Calculated properties

compound, space group, case, functional, isomer shift (IS) at the Sb site relative to InSb [mm/s], signed quadrupole coupling constant (QCC) of Sb [mm/s], electric field gradient (EFG) Vzz at antimony nuclei [×10²¹ V/m²], Sb quadrupolar asymmetry parameter ηQ
Ca5Sb2P, Pnma, 121Sb Mössbauer spectrum, r²SCAN+rVV10, 1.60, -1.59, 3.62, 0.91
hexagonal Ga3Ti7Hf3Sb3, P-62m, 121Sb Mössbauer spectroscopy, r²SCAN, 2.28, -5.73, 13.1, 0.51